Calculated properties

| Formula | Space group | System | Method | Result |
|---|---|---|---|---|
| ordered Ba0.25Sr0.5Ca0.25Te | No. 65 | - | GGA-PBEsol | min. optical phonon freq. at Γ (imag. as negative) 46.30 1/cm; average ε_∞ 6.465; isotropically averaged refractive index n(λ → ∞) 2.543 |
| PbSnTe2 | No. 160 | holes | HSE06 + SOC | thermoelectric power (TEP) at 600 K with doping of 1e+19 per cubic centimetre 125 μV/K; thermoelectric power (TEP) at 600 K with doping of 1e+20 per cubic centimetre 158 μV/K; thermoelectric power (TEP) at 600 K with doping of 1e+21 per cubic centimetre 49 μV/K |
| ordered Sr0.75Ca0.25HfO3 | No. 6 | V_{Ca} | HSE06 | ε(2+/+) − E_v 0.32 eV; E_c − ε(2+/+) 5.59 eV |
| HfFe5B2 | Immm | - | r²SCAN | DOS at the Fermi level (SOC included) 0.32 per eV per atom; cohesion energy calculated with SO coupling 5.47 eV per atom |
| SrAg2SiS4 | I222 | Li on Sr's site, in the growth that favours it most | r2SCAN with HSE06 band edges | E_form (E_F at midgap) -0.62 eV |
| BiSb3Se2Y6 | No. 12 | - | r2SCAN+rVV10 | plasma frequency 3.79 eV; root-mean-square Fermi velocity 7.24 ×10⁵ m/s; figure of merit ρ_0λ 25.4 ×10⁻¹⁶ Ω m²; minimum unscreened plasma frequency 3.69 eV; max. plasma freq. 3.85 eV; resistivity × MFP along the best axis 24.2 ×10⁻¹⁶ Ω m² |
| O6P2Sr | No. 14 | at 600 kelvin | r²SCAN | frequency ω at which the normalized cumulative κ_L of 100 nm grains reaches 50% 95 1/cm; frequency ω at which the normalized cumulative κ_L of 100 nm grains reaches 90% 784 1/cm |
| InS6Sb3 | No. 11 | - | r2SCAN+rVV10 | total magnetic moment per atom 0.00 μ_B/atom |